Computed values

compound  symmetry  method  result
La6ZnN2  I4/mmm  r2SCAN+rVV10  La–N nearest-neighbor distance 2.39 Å; La–Zn nearest-neighbor distance 3.18 Å
trigonal As1 Hg1 O3  P-31m  r2SCAN  As–O nearest-neighbor distance 1.84 Å; Hg–O nearest-neighbor distance 2.40 Å